At the r2SCAN+rVV10 with HSE06 band edges level, an aluminum monovacancy in cuprous aluminum tetrabromide (#112) (Δμ from equilibrium with the host's decomposition products) shows a defect formation energy at the valence band maximum (q = -3) of 10.03 eV.

According to r2SCAN with HSE06 band edges, carbon incorporated on the oxygen sublattice in coesite (silicon(IV) oxide) (Wyckoff position 8f (0.23, 0.35, 0.67), at the chemical potential limit most favorable to the defect) (remark: further charges may be stable) has a defect formation energy at the valence band maximum (q = +2) of 0.96 eV, a defect formation energy at the valence band maximum (q = +1) of 1.62 eV, a defect formation energy at the valence band maximum (q = 0) of 3.92 eV, a defect formation energy at the valence band maximum (q = -1) of 9.01 eV and a defect formation energy at the valence band maximum (q = -2) of 14.01 eV.

At the r2SCAN with HSE06 band edges level, Ni on Ca's site in orthorhombic Ca2Si (Pnma) (site 4c at 0.15 0.25 0.58, in the growth that favours it most) shows a defect formation energy at the valence band maximum (q = +3) of 2.81 eV, a defect formation energy at the valence band maximum (q = +2) of 2.30 eV, a defect formation energy at the valence band maximum (q = +1) of 2.04 eV, a defect formation energy at the valence band maximum (q = 0) of 2.03 eV, a defect formation energy at the valence band maximum (q = -1) of 2.35 eV and a defect formation energy at the valence band maximum (q = -2) of 3.10 eV.

According to r2SCAN with HSE06 band edges, an aluminum monovacancy in 2H delafossite silver aluminium oxide (Δμ from equilibrium with the host's decomposition products) (remark: further charges may be stable) has a defect formation energy at the valence band maximum (q = -2) of 7.48 eV and a defect formation energy at the valence band maximum (q = -3) of 9.01 eV.

According to r2SCAN with HSE06 band edges, an oxygen monovacancy in Al4GeO8 (#12) (4i site at (0.36, 0, 0.54), under the growth conditions most favorable for the defect) (remark: further charges may be stable) has a defect formation energy at the valence band maximum (q = +2) of -3.36 eV, a defect formation energy at the valence band maximum (q = +1) of 0.77 eV and a defect formation energy at the valence band maximum (q = 0) of 4.49 eV.

At the r2SCAN+rVV10 with HSE06 band edges level, carbon incorporated on the arsenic sublattice in Al2InAs3 (#9) (4a site (0.13, 0.26, 0.87), most favorable growth conditions for the defect) shows a defect formation energy at the valence band maximum (q = 0) of 2.34 eV and a defect formation energy at the valence band maximum (q = -1) of 2.38 eV.

According to r2SCAN with HSE06 band edges, fluorine incorporated on the oxygen sublattice in ordered Ba1.5Sr0.5ZnWO6 (#160) (Wyckoff site 9b, x = 0.17, y = 0.83, z = 0.58, growth conditions minimizing the defect formation energy) (remark: further charges may be stable) has a defect formation energy at the valence band maximum (q = +1) of -2.49 eV and a defect formation energy at the valence band maximum (q = 0) of 1.18 eV.

According to r2SCAN with HSE06 band edges, nitrogen incorporated on the sulfur sublattice in aktashite (Hg3Cu6As4S12) (Wyckoff site 9b, x = 0.11, y = 0.34, z = 0.72, growth conditions minimizing the defect formation energy) has a defect formation energy at the valence band maximum (q = +1) of 3.75 eV, a defect formation energy at the valence band maximum (q = 0) of 3.04 eV and a defect formation energy at the valence band maximum (q = -1) of 3.08 eV.

At the r2SCAN with HSE06 band edges level, N on O's site in Ba2ZnMoO6 (Fm-3m) (in the growth that favours it most) shows a defect formation energy at the valence band maximum (q = 0) of 2.67 eV and a defect formation energy at the valence band maximum (q = -1) of 4.12 eV.

At the r2SCAN with HSE06 band edges level, a hydrogen interstitial defect in stannite-type copper cadmium tin selenide (Δμ at the growth limit of lowest defect ΔH_f) shows a defect formation energy at the valence band maximum (q = +1) of 1.02 eV, a defect formation energy at the valence band maximum (q = 0) of 1.62 eV and a defect formation energy at the valence band maximum (q = -1) of 2.67 eV.

At the r2SCAN+rVV10 with HSE06 band edges level, Cl on O's site in C7H7LiO4 (P21/c) (site 4e at 0.07 0.14 0.79, in equilibrium with the phases into which the crystal would decompose) (remark: further charges may be stable) shows a defect formation energy at the valence band maximum (q = 0) of 3.29 eV.

At the r2SCAN+rVV10 with HSE06 band edges level, Zr on Er's site in Cs2NaErCl6 (Fm-3m) (in the growth that favours it most) shows a defect formation energy at the valence band maximum (q = +1) of -3.99 eV, a defect formation energy at the valence band maximum (q = 0) of 0.14 eV, a defect formation energy at the valence band maximum (q = -1) of 5.74 eV and a defect formation energy at the valence band maximum (q = -2) of 12.66 eV.

According to r2SCAN with HSE06 band edges, a tantalum monovacancy in Ta3Bi7O18 (#1) (1a site (0.83, 0.65, 0.79), most favorable growth conditions for the defect) (remark: further charges may be stable) has a defect formation energy at the valence band maximum (q = -4) of 10.10 eV and a defect formation energy at the valence band maximum (q = -5) of 11.03 eV.

At the r2SCAN with HSE06 band edges level, europium incorporated on the lanthanum sublattice in orthorhombic lanthanum orthotantalate (Δμ at the growth limit of lowest defect ΔH_f) (remark: The perfect crystal gains by a distortion that a defect or a carrier set off in another calculation, so it is probably unstable at 0 K, and these numbers are for the undistorted form) shows a defect formation energy at the valence band maximum (q = 0) of -0.05 eV, a defect formation energy at the valence band maximum (q = -1) of 3.42 eV and a defect formation energy at the valence band maximum (q = -2) of 8.46 eV.

According to r2SCAN with HSE06 band edges, phosphorus on the tin site in SnMgP2 (#122) (Δμ at the growth limit of lowest defect ΔH_f) (remark: further charges may be stable) has a defect formation energy at the valence band maximum (q = +1) of 0.19 eV, a defect formation energy at the valence band maximum (q = -1) of 3.84 eV, a defect formation energy at the valence band maximum (q = -2) of 6.14 eV and a defect formation energy at the valence band maximum (q = -3) of 8.61 eV.

At the r2SCAN with HSE06 band edges level, interstitial aluminum in AlLa3O6 (#36) (Δμ at the growth limit of lowest defect ΔH_f) (remark: further charges may be stable) shows a defect formation energy at the valence band maximum (q = +3) of -8.27 eV, a defect formation energy at the valence band maximum (q = +2) of -4.03 eV and a defect formation energy at the valence band maximum (q = +1) of 0.10 eV.

At the r2SCAN with HSE06 band edges level, an oxygen interstitial defect in diamond (carbon) (Δμ at the growth limit of lowest defect ΔH_f) (remark: further charges may be stable) shows a defect formation energy at the valence band maximum (q = 0) of 9.50 eV.

At the r2SCAN+rVV10 with HSE06 band edges level, zinc on the cadmium site in ordered Cd0.5Zn0.5Te (#122) (Δμ at the growth limit of lowest defect ΔH_f) shows a defect formation energy at the valence band maximum (q = 0) of 0.06 eV.

At the r2SCAN+rVV10 with HSE06 band edges level, interstitial selenium in ordered SrSe0.2S0.8 (#12) (Δμ at the growth limit of lowest defect ΔH_f) (remark: further charges may be stable) shows a defect formation energy at the valence band maximum (q = +2) of 1.09 eV and a defect formation energy at the valence band maximum (q = -1) of 5.47 eV.

At the r2SCAN with HSE06 band edges level, V on Cu's site in AgCuCdSiS4 (I-4) (in the growth that favours it most) shows a defect formation energy at the valence band maximum (q = +2) of 0.15 eV, a defect formation energy at the valence band maximum (q = +1) of 0.80 eV, a defect formation energy at the valence band maximum (q = 0) of 2.89 eV, a defect formation energy at the valence band maximum (q = -1) of 5.38 eV and a defect formation energy at the valence band maximum (q = -2) of 8.05 eV.

According to r2SCAN+rVV10 with HSE06 band edges, Sn vacancy in alpha-SnO (P4/nmm) (in the growth that favours it most) (remark: further charges may be stable) has a defect formation energy at the valence band maximum (q = -2) of 1.82 eV.

According to r2SCAN with HSE06 band edges, C on O's site in Nb2O2(SO4)3 (Pna21) (site 4a at 0.21 0.47 0.04, in the growth that favours it most) has a defect formation energy at the valence band maximum (q = +2) of 0.23 eV, a defect formation energy at the valence band maximum (q = +1) of 2.18 eV, a defect formation energy at the valence band maximum (q = 0) of 5.53 eV, a defect formation energy at the valence band maximum (q = -1) of 9.28 eV and a defect formation energy at the valence band maximum (q = -2) of 13.81 eV.

According to r2SCAN+rVV10 with HSE06 band edges, chromium incorporated on the indium sublattice in ordered In0.5Al0.5Sb (#115) (Δμ at the growth limit of lowest defect ΔH_f) has a defect formation energy at the valence band maximum (q = +1) of 1.52 eV, a defect formation energy at the valence band maximum (q = 0) of 1.37 eV, a defect formation energy at the valence band maximum (q = -1) of 1.90 eV and a defect formation energy at the valence band maximum (q = -2) of 3.07 eV.

According to r2SCAN with HSE06 band edges, lanthanum incorporated on the calcium sublattice in Ca3SeS2 (#164) (2d (1/3, 2/3, z) with z = 0.33, growth limit where the defect's ΔH_f is lowest) has a defect formation energy at the valence band maximum (q = +1) of -2.23 eV and a defect formation energy at the valence band maximum (q = 0) of 0.83 eV.

At the r2SCAN+rVV10 with HSE06 band edges level, tin incorporated on the gallium sublattice in GaIn2F5 (#15) (Δμ at the growth limit of lowest defect ΔH_f) shows a defect formation energy at the valence band maximum (q = +1) of -0.24 eV, a defect formation energy at the valence band maximum (q = 0) of 1.04 eV and a defect formation energy at the valence band maximum (q = -1) of 2.37 eV.

At the r2SCAN with HSE06 band edges level, interstitial H in Bi2(SeO3)2(SeO4) (C2/c) (in equilibrium with the phases into which the crystal would decompose) shows a defect formation energy at the valence band maximum (q = +1) of -1.18 eV and a defect formation energy at the valence band maximum (q = -1) of 3.57 eV.

At the r2SCAN with HSE06 band edges level, a magnesium monovacancy in Mg4Sb2O9 (#165) (4d (1/3, 2/3, z) with z = 0.31, growth limit where the defect's ΔH_f is lowest) shows a defect formation energy at the valence band maximum (q = +3) of 2.74 eV, a defect formation energy at the valence band maximum (q = +2) of 3.32 eV, a defect formation energy at the valence band maximum (q = +1) of 3.92 eV, a defect formation energy at the valence band maximum (q = -1) of 5.99 eV and a defect formation energy at the valence band maximum (q = -2) of 8.29 eV.

At the r2SCAN+rVV10 with HSE06 band edges level, a lanthanum monovacancy in YLaTe3 (#63) (Δμ at the growth limit of lowest defect ΔH_f) (remark: further charges may be stable) shows a defect formation energy at the valence band maximum (q = +1) of 2.90 eV, a defect formation energy at the valence band maximum (q = -1) of 2.28 eV, a defect formation energy at the valence band maximum (q = -2) of 2.52 eV and a defect formation energy at the valence band maximum (q = -3) of 3.05 eV.

According to r2SCAN+rVV10 with HSE06 band edges, oxygen incorporated on the sulfur sublattice in gallium monosulfide (#166) (Δμ at the growth limit of lowest defect ΔH_f) has a defect formation energy at the valence band maximum (q = 0) of 0.71 eV, a defect formation energy at the valence band maximum (q = -1) of 3.30 eV and a defect formation energy at the valence band maximum (q = -2) of 5.69 eV.

According to r2SCAN+rVV10 with HSE06 band edges, a cadmium monovacancy in ordered Mg0.5Hg0.25Cd0.25Se (#121) (Δμ at the growth limit of lowest defect ΔH_f) (remark: further charges may be stable) has a defect formation energy at the valence band maximum (q = +4) of 1.63 eV, a defect formation energy at the valence band maximum (q = +3) of 1.30 eV, a defect formation energy at the valence band maximum (q = +2) of 1.23 eV, a defect formation energy at the valence band maximum (q = 0) of 2.19 eV, a defect formation energy at the valence band maximum (q = -1) of 2.85 eV and a defect formation energy at the valence band maximum (q = -2) of 4.01 eV.

According to r2SCAN with HSE06 band edges, indium on the gallium site in IGZO (#160) (Δμ at the growth limit of lowest defect ΔH_f) has a defect formation energy at the valence band maximum (q = 0) of 0.41 eV.

At the r2SCAN+rVV10 with HSE06 band edges level, H vacancy in C4H6N7NaO2 (P21/c) (site 4e at 0.49 0.59 0.25, in equilibrium with the phases into which the crystal would decompose) shows a defect formation energy at the valence band maximum (q = +1) of -1.33 eV, a defect formation energy at the valence band maximum (q = 0) of 1.43 eV and a defect formation energy at the valence band maximum (q = -1) of 5.64 eV.